{"formula": "NiRbBr3 (11-20) surface", "sg": "P6_3/mmc, hexagonal", "case": "terminated by half a layer of RbNiBr, with Br beneath, from the bulk band edges", "xc": "HSE06 hybrid DFT", "surface electron affinity χ [eV]": 2.84}
{"formula": "HfCrN", "sg": "P4/nmm, tetragonal", "xc": "r2SCAN meta-GGA", "cell volume per atom [Å³ per atom]": 12.2}